Calculated properties

Calculations on CaLa3Pt8 [R3m] with r2SCAN meta-GGA yield a DOS(E_F) (with SOC) of 0.55 per eV per atom and an atomization energy per atom with SOC of 5.68 eV per atom.